orthorhombic Ga₅P₃Se₃ (space group I2₁2₁2₁, #24); HSE; volume of the unit cell (Z = 4): 991.8 Å³; volume per atom: 22.54 Å³
Pd3Cu2Ge (space group Cmmm); r²SCAN; unit cell volume: 164.3 Å³; number of atoms in the cell: 12
tetragonal HfMnRu₂ intermetallic (space group P4/mmm, #123); GGA-PBEsol; conventional cell volume (4 atoms): 59.09 Å³
In6AlP3Sb4 (space group R3m); GGA-PBEsol; unit cell volume (hexagonal axes): 1249 Å³; number of atoms in the cell: 42